Q: What does DFT-r2SCAN give for RbCu2TaSe4 (Ama2)?
A: The unit cell volume is 864.0 Å³, the number of formula units Z is 4 and the volume per atom is 27.00 Å³.

Q: What does MACE-MPA-0 (machine-learned potential) give for Co3CuAl2 (P4mm)?
A: The unit cell volume is 70.23 Å³ and the number of formula units Z is 1.

Task: estimate the DFT-PBEsol result for HfScIr2 (Pm-3m).
Answer: unit cell volume (16 atoms) 268.4 Å³

Q: What does DFT-PBEsol give for Ba3SrTa2O9 (P63/m)?
A: The unit cell volume (30 atoms) is 489.2 Å³.

Task: estimate the DFT-r2SCAN result for IrCoSi (P4/nmm).
Answer: unit cell volume 73.19 Å³ and number of formula units Z 2

Task: estimate the PET-OMat-S (machine-learned potential) result for GaVO4 (I-4).
Answer: unit cell volume 250.7 Å³ and number of atoms in the cell 12

Q: What does DFT-PBE give for ordered Mg0.25Zn0.75F2 (Immm)?
A: The unit cell volume (24 atoms) is 288.1 Å³.

Task: estimate the r²SCAN+rVV10 result for Zr2HfSn2Se10 (P3m1).
Answer: unit cell volume 388.7 Å³ and number of atoms in the cell 15

Task: estimate the DFT-HSE06 result for Ni3TeO6 (R3).
Answer: unit cell volume (hexagonal axes) 311.4 Å³ and number of formula units Z 3

Task: estimate the PET-OMat-S (machine-learned potential) result for LaCuOS (P4/nmm).
Answer: unit cell volume 135.8 Å³, number of atoms in the cell 8 and volume per atom 16.97 Å³

Q: What does DFT-r2SCAN give for Cu4MgO3 (P-4m2)?
A: The unit cell volume (Z = 4) is 344.6 Å³.

Q: What does r²SCAN+U give for La2MnPdO6 (P21/c)?
A: The unit cell volume (Z = 2) is 252.8 Å³.

Q: What does DFT-PBEsol give for LaPdGaSi (Cmcm)?
A: The unit cell volume (16 atoms) is 320.6 Å³.

Q: What does DFT-PBEsol give for MgHf2In (C2/m)?
A: The unit cell volume (8 atoms) is 165.5 Å³ and the volume per atom is 20.68 Å³.

Task: estimate the DFT-r2SCAN result for TlCl (Cmcm).
Answer: unit cell volume 245.8 Å³, number of formula units Z 4 and volume per atom 30.73 Å³

Task: estimate the DFT-PBEsol result for PbO (I4/m).
Answer: unit cell volume (16 atoms) 360.9 Å³ and volume per atom 22.56 Å³

Task: estimate the r²SCAN+D3(BJ) result for ordered NaGaS0.25Se1.75 (P3m1).
Answer: unit cell volume (16 atoms) 410.2 Å³

Q: What does r²SCAN+rVV10 give for ZnSeO4 (I41/a)?
A: The unit cell volume is 273.6 Å³ and the number of atoms in the cell is 24.

Q: What does DFT-PBEsol give for ZrV2Ti3Ge2Si (Amm2)?
A: The unit cell volume is 280.6 Å³, the number of formula units Z is 2 and the volume per atom is 15.59 Å³.

Q: What does revPBE+D3 give for hexagonal La2O2S?
A: The unit cell volume (Z = 1) is 97.05 Å³ and the volume per atom is 19.41 Å³.

Task: estimate the DFT-r2SCAN result for PdF4 (R-3).
Answer: unit cell volume (hexagonal axes, Z = 9) 570.1 Å³

Task: estimate the r²SCAN+rVV10 result for Cs3PuS3 (P-1).
Answer: unit cell volume 566.2 Å³ and number of formula units Z 2

Task: estimate the PET-MAD-S 1.6 (machine-learned potential) result for ordered BaMgSe1.5S0.5 (Pmm2).
Answer: unit cell volume (8 atoms) 223.5 Å³

Task: estimate the DFT (LDA) result for Mg5GaSn (P4/mmm).
Answer: unit cell volume (7 atoms) 152.8 Å³